Calculated properties

r2SCAN gives LiAgZn4Al2O8 (Pc) a rigidity modulus of 43 GPa and a modulus of elasticity in tension of 116 GPa.
r2SCAN with HSE06 band edges gives Cl on O's site in BaSbO2Cl (Cmcm) an E(+1/0) - E_VBM of 2.99 eV, an E_CBM - E(+1/0) of 0.99 eV, an E(0/-1) - E_VBM of 3.10 eV and an E_CBM - E(0/-1) of 0.88 eV.
r2SCAN with HSE06 band edges gives the Cu interstitial (Cu_i) in orthorhombic Nb2O14S3 (Pna2_1) (in the growth that favours it most) (remark: further charges may be stable) an energy of defect formation with the Fermi level at the gap centre of -0.08 eV.
r2SCAN+U predicts that monoclinic CoH6O6Sr2 (P2_1/c) has an E_above_hull of 0.0 meV/atom and a calculated density of 3.90 g/cm3.
r2SCAN+rVV10 gives CaLaNi (Cmcm) a theoretical energy band gap of 0.00 eV.
PBEsol+SOC gives ScPt5Si (P4/mmm) a density of states within about 0.2 eV of the Fermi energy of 0.379 states/eV per atom.
r2SCAN+SOC predicts that cubic Co2P (dicobalt phosphide) (Fm-3m) has a density of states within about 0.4 eV of the Fermi energy of 0.590 states/eV per atom.
r2SCAN predicts that monoclinic Au2Ga4Hf3 (C2/m) has a Bader partial charge averaged over Hf sites of 1.44 e, a Bader partial charge averaged over Au sites of -1.48 e and a Bader partial charge averaged over Ga sites of -0.34 e.
optB86b-vdW gives trigonal C3Ta3TiW2 (P3m1) a heat of formation of -0.47 eV per atom.
PBEsol+DMFT predicts that monoclinic Au2F5Pd (C2/m) (-1% uniaxial strain along [100]) has a theoretical energy band gap of 0.00 eV.
r2SCAN gives monoclinic Al11IrMg17 (Cm) a plasma frequency ωp of 3.37 eV, a square root of the mean-square Fermi velocity of 4.98 ×10⁵ m/s, a product of electrical resistivity ρ and carrier mean free path λ of 23.3 ×10⁻¹⁶ Ω m², an ωp,min of 3.24 eV, a maximum plasma energy ħω_p of 3.53 eV and a ρλ product along the best axis of 21.2 ×10⁻¹⁶ Ω m².
HSE06 predicts that tetragonal CdSnP2 (110) on cubic CuBr (110) (remark: not checked against measurements) has a ΔEv (film relative to the substrate) of 0.01 eV and a ΔEc (film relative to the substrate) of -0.96 eV.